DFT results

According to r2SCAN+rVV10, Y4InTe3 (Cmmm, No. 65) has a formation enthalpy of -1.34 eV per atom.
According to r2SCAN, Ca3Mg4Rh4 (Immm, No. 71) has an unscreened Drude plasma energy of 3.47 eV, a lowest of the three principal unscreened plasma energies of 2.94 eV, a lowest plasmon excitation energy of 7.52 eV, a LSPR quality factor −ε′/ε″ (λ = 633 nm) of 0.24, a solar absorptivity of the opaque material of 39 % and a visible light transmission (VLT) through a 10 nm film of 28 %.
According to PBEsol, the (11-20) surface of Mg2HgZnTe4 (P3m1) (4.5 Å film) has a surface electron affinity χ of 3.31 eV.
According to r2SCAN+SOC, Cs2LiRhBr6 (P-3m1) has a valence-band spin splitting Δv of 0.00 meV, a valence-band spin-splitting coefficient α of 0.00 eV Å, a conduction-band spin splitting Δc of 0.00 meV and a conduction-band spin-splitting coefficient α of 0.00 eV Å.
According to r2SCAN+rVV10, C3H4KN9O3 (P-1, No. 2) has a number of 3p electrons per potassium atom in filled states of 6.0, a VBM-referenced center of mass of the occupied K 3p partial DOS of -10.52 eV, a number of 2p electrons per carbon atom in filled states of 2.4, a VBM-referenced center of mass of the occupied C 2p partial DOS of -5.20 eV, a number of 2p electrons per oxygen atom in filled states of 4.6 and a VBM-referenced center of mass of the occupied O 2p partial DOS of -3.00 eV.
According to r2SCAN+rVV10, P213 CoSi(100) on Im-3m Cr(100) has a work of separation of 4.21 J m-2, a shortest nearest-neighbor distance across the interface of 2.35 angstrom and a CPD of 0.806 eV.
According to r2SCAN+D3(BJ), ScSiTe3 (R-3, No. 148) has a me* of 0.69 m0.
At the r2SCAN level, Nd2Zr2O7 (Fd-3m) shows a vibrational free energy at 50 K of 59 meV atom⁻¹, a vibrational free energy at 100 K of 57 meV atom⁻¹, a vibrational free energy at 200 K of 46 meV atom⁻¹, a vibrational free energy at 298 K of 27 meV atom⁻¹, a vibrational free energy at 600 K of -69 meV atom⁻¹ and a vibrational free energy at 1000 K of -253 meV atom⁻¹.